DFT results

Li2Mg3Au2Cd [P-4m2] | r2SCAN meta-GGA | volume 17.5 Å³ per atom
CsPdBr3 [C2/m], under biaxial strain of +1.5% in the (100) plane | DFT (PBEsol) | volume 36.3 Å³ per atom